wollastonite (calcium metasilicate) (space group P$\bar{1}$, No. 2), F$_{O}$ center by the study of a defect in HSE06 (with r²SCAN's lattice and size correction) => defect acceptor ionization energy E$_{A}$ − E$_{V}$ calculated with HSE06 5.02 eV, HSE06 ionization energy of the deepest defect level, measured from the nearer band edge 1.66 eV, HSE06 dopant donor ionization energy E$_{C}$ − E$_{D}$ 1.66 eV
Al1 Ga1 Se3 (space group Cc, No. 9), Ge$_{Al}$ center by the study of a defect in HSE06 (with r²SCAN+rVV10's lattice and size correction) => defect acceptor ionization energy E$_{A}$ − E$_{V}$ calculated with HSE06 1.52 eV, HSE06 ionization energy of the deepest defect level, measured from the nearer band edge 1.01 eV, HSE06 germanium donor ionization energy 1.01 eV